compound; space group; case; method; result
MgSc2Al; Fm-3m; on the lattice of MgY2Al; AM05; "density of states within about 0.2 eV of the Fermi energy 0.815 states/eV per atom; average Fermi velocity 2.974 10⁵ m/s"
BaInAlF6; P3m1; -; r2SCAN; "√⟨u_c²⟩ of F at 298 K 0.145 Å; rms displacement of F perpendicular to c at 298 K 0.129 Å"
RbNi3(CO3)4; R32; -; HSE06; largest absolute integrated magnetization in any Ni atomic sphere 1.67 Bohr magnetons
Fr4Na4Te3Se; I4mm; +3% uniaxial deformation along [110], cell otherwise fixed; HSE06; "computed direct gap E_g,dir 2.387 eV; strain energy E_s 2.990 meV/atom; uniaxial stress (tension positive) 0.796 GPa"